Calculated properties

formula; space group; functional; square of the largest thickness-shear coupling factor k [%]; maximum effective transverse piezoelectric stress constant of a clamped thin film [C/m2]; maximum piezoelectric energy-harvesting figure of merit (FOM) [GPa]
AlInAs2; R3m; r2SCAN+rVV10 and r2SCAN; 0.1; 0.06; 0